Calculated properties

We ran r²SCAN on CuSeF (space group Pmn21) and found that its reflectance at 450 nm is 54 %, its reflectance at 550 nm is 45 %, its reflectance at 633 nm is 50 % and its reflectance at 650 nm is 50 %. When Li₂VHO₂ (space group P3̄m1, trigonal) is calculated with harmonic phonons (r2SCAN, with PBEsol+U's Born charges), the r²SCAN average force constant of hydrogen is 48 N/m and the RMS displacement of H along one axis at 298 K (r2SCAN) is 0.148 Å. When BeZnO₂ (space group I4̄2d, tetragonal) is calculated with BEEF-vdW, the mean atomic volume is 9 Å3/atom. We ran r2SCAN+rVV10 with HSE06 band edges on a missing S atom in Se₂S (space group C2, monoclinic) (remark: From another starting structure this defect rearranged the whole cell, so a lower form exists, its energies are upper limits, and its levels may be wrong) and found that its zero-phonon energy for electron capture at a centre of charge 0 is 1.17 eV, its lattice relaxation energy for electron capture by the 0 charge state is 0.29 eV, its PL peak position for radiative electron capture by the 0 charge state is 0.88 eV and its PL FWHM (300 K, electron capture, initial charge 0) is 0.29 eV. When a neutral N vacancy in Ti4ZnN2 (space group Cmcm) (42-atom cell, from the pure elements) is calculated with DFT-LDA (remark: doubtful: it includes the strain energy of another functional's geometry), the defect formation energy is 5.3 eV. We ran r2SCAN+rVV10 on PdIrTe₆ (space group R3̄, rhombohedral) and found that its lightness (L*) is 84, its CIELAB a* (+ red, − green) is 0.00, its color parameter b* is 4 and its chroma (C*_ab) is 4. When Ba₂Si₃O₈ (dibarium trisilicate) (space group P2₁/c, monoclinic) (at T = 300 K) is calculated with r²SCAN, the grain-interior phonon thermal conductivity parallel to a at 100 nm grain size is 1.1 W m-1 K-1, the κ_L along b in a single 100 nm grain is 2.0 W m-1 K-1 and the intragrain lattice thermal conductivity along c for a grain size of 100 nm is 1.1 W m-1 K-1. We ran r²SCAN on ThNi₂Al₃ (space group P6/mmm, hexagonal) and found that its magnitude of C_Q(Ni) is 2.41 MHz, its highest nuclear quadrupole resonance frequency of nickel is 1.20 MHz, its electric field gradient V_zz at Al is -1.31 ×10²¹ V/m², its asymmetry parameter η of the Al EFG tensor is 0.07, its magnitude of C_Q(Al) is 4.66 MHz and its highest nuclear quadrupole resonance frequency of aluminum is 1.40 MHz.